Within HSE, FeRh4Si2 in R-3m is found to have a M_tot per f.u. of 4.45 μ_B.
Within mBEEF, Co2Cu3Al4 in Pmmm (remark: another spin order may be lower) is found to have a total magnetic moment of 3.81 μB per formula unit.
Within r²SCAN, Rb2Zn2O3 in C2/m is found to have a magnetic moment per formula unit of 0.00 μB.
Ce4B2C3N in Amm2 was studied in r2SCAN+rVV10, where its total magnetic moment equals 0.00 μB/formula unit.
CeRh3 in Pm-3m was studied in r2SCAN0, where its net moment per formula unit equals 0.00 μB.
Within r2SCAN+rVV10, KSn2I5 in I4/mcm is found to have a total magnetic moment per formula unit of 0.00 μB.
Within r²SCAN, Ca2Ir in Cmce is found to have a magnetic moment per formula unit of 0.00 μB.
α-sodium closo-dodecaborate was studied in r²SCAN, where its magnetic moment per formula unit equals 0.00 μB.
Zr3WN6 in Iba2 was studied in r²SCAN, where its total spin moment per formula unit equals 0.00 μB.
Within r2SCAN+rVV10, Ba2CuTa3O10 in P4/mmm is found to have a total magnetic moment of 0.00 μB/formula unit.
Within r²SCAN, PrMn2Si2 in I4/mmm (remark: 4f moments left out) is found to have a net magnetic moment of 0.00 μB/formula unit.
Ba2Ni(PO4)2 in P2_1/c was studied in r2SCAN+U, where its magnetic moment per formula unit equals 0.00 μB.
ZrWN3 in Cmcm was studied in r²SCAN, where its magnetic moment per formula unit equals 0.00 μB.
MnAm2N3 in Immm was studied in r²SCAN, where its total spin moment equals 8.00 μB/formula unit.
Within r2SCAN+U, NaFe2O4 in I-4 is found to have a total magnetic moment of 1.00 μB per formula unit.
V2Al3Zn3 in C222 was studied in PBEsol+SOC, where its M_tot equals 0.33 μB per formula unit.